Simulation summary

ScGaCO [R$\bar{3}$m]
functional: SevenNet-l3i5+D3(BJ) (machine-learned potential)
softest optical mode frequency at q = 0 (negative if unstable): 107.1 cm^-1

TlInCl$_3$ [R3]
functional: DFT-PBEsol
calculated energy band gap: 1.81 eV

Ca$_2$BiO$_2$(AsO$_4$) [Cmc2$_1$]
functional: DFT-r2SCAN
remark: signs depend on the cell's orientation
electro-optical coefficient r13: 1.21 pm/V
electro-optical coefficient r23: 0.68 pm/V
electro-optical coefficient r51: 0.53 pm/V
electro-optical coefficient r33: -0.52 pm/V
electro-optical coefficient r42: 0.51 pm/V

gallium(II) sulfide (GaS) [R3m]
functional: MPB, on r2SCAN with the gap of HSE06
shortest wavelength with anomalous dispersion in a waveguide: 633 nm